Calculated properties

rhombohedral In2MgSe2S2 (No. 166) was studied in r2SCAN+rVV10, where its bulk elastic modulus equals 35 GPa. orthorhombic ordered YGa1.5Al1.5 (No. 47) was studied in MACE-MPA-0 (machine-learned potential), where its bulk elastic modulus equals 66 GPa. Within DFT-r2SCAN, tetragonal GaZn2Ir4Zr (No. 123) is found to have a bulk elastic modulus of 231 GPa. Within DFT-r2SCAN, monoclinic La3ONSe2 (No. 12) is found to have a bulk elastic modulus of 50 GPa. Within r2SCAN+U, kusachiite (CuBi2O4) is found to have a bulk elastic modulus of 61 GPa. Y5PtTe4 (I4/mmm) was studied in r2SCAN+rVV10, where its bulk elastic modulus equals 69 GPa. monoclinic Al2Pt8Si (No. 12) was studied in DFT-r2SCAN, where its bulk elastic modulus equals 210 GPa. Within DFT-r2SCAN, TaPd8Au2 (C2/m) is found to have a bulk elastic modulus of 186 GPa. Within PET-MAD-S 1.6 (machine-learned potential), orthorhombic WVB4 (No. 47) is found to have a bulk elastic modulus of 252 GPa. Within DFT-r2SCAN, hexagonal Zr2Si (No. 189) is found to have a bulk elastic modulus of 130 GPa. Within DFT-PBEsol, monoclinic ordered ZnZr0.5Ti0.5SnO5 (No. 8) is found to have a bulk elastic modulus of 155 GPa. BiTeO4 (C2) was studied in DFT-r2SCAN, where its bulk elastic modulus equals 82 GPa. monoclinic BiGa2AlB4O12 (No. 5) was studied in DFT-r2SCAN, where its bulk elastic modulus equals 194 GPa. Y2CoNiB2N2 (P-4m2) was studied in MACE-MPA-0 (machine-learned potential), where its bulk elastic modulus equals 183 GPa. Within r2SCAN+rVV10, monoclinic C6H20I4N2O2Pb (No. 14) is found to have a bulk elastic modulus of 17 GPa. Within DFT-r2SCAN, monoclinic ZnB2O4 (No. 15) is found to have a bulk elastic modulus of 136 GPa. Within DFT-r2SCAN, cubic In7Mg (No. 225) is found to have a bulk elastic modulus of 44 GPa. orthorhombic Ta2TlNaO7 (No. 74) was studied in r2SCAN+rVV10, where its bulk elastic modulus equals 155 GPa. Within r2SCAN+U, SrGd2Co2O7 (P21) is found to have a bulk elastic modulus of 155 GPa. HoMnO3 (P63cm) was studied in PBE+U, where its bulk elastic modulus equals 148 GPa. rhombohedral Bi6InMg8 (No. 148) was studied in r2SCAN+rVV10, where its bulk elastic modulus equals 41 GPa. Within r2SCAN+U, monoclinic VCoO4 (No. 12) is found to have a bulk elastic modulus of 185 GPa. tetragonal CoFeCa2B2 (No. 115) was studied in r2SCAN+rVV10, where its bulk elastic modulus equals 55 GPa. Within DFT-r2SCAN, trigonal HfCs2F6 (No. 164) is found to have a bulk elastic modulus of 25 GPa. tetragonal IrCo2O6 (No. 136) was studied in r2SCAN+U, where its bulk elastic modulus equals 266 GPa. monoclinic In6Cd3Hf2La (No. 12) was studied in MACE-MPA-0 (machine-learned potential), where its bulk elastic modulus equals 62 GPa. Ti2MoB2 (P4/mbm) was studied in DFT-r2SCAN, where its bulk elastic modulus equals 228 GPa. orthorhombic Sr2GeO4 (No. 70) was studied in DFT-r2SCAN, where its bulk elastic modulus equals 87 GPa. Within r2SCAN+rVV10, orthorhombic Bi2SrBa2 (No. 72) is found to have a bulk elastic modulus of 25 GPa. Within DFT-r2SCAN, triclinic Ag2CuN4O12 (No. 2) is found to have a bulk elastic modulus of 22 GPa. orthorhombic PrGeH (No. 63) was studied in DFT-r2SCAN, where its bulk elastic modulus equals 75 GPa. rhombohedral Sn2Mg2Ca2Ba (No. 166) was studied in DFT-r2SCAN, where its bulk elastic modulus equals 33 GPa.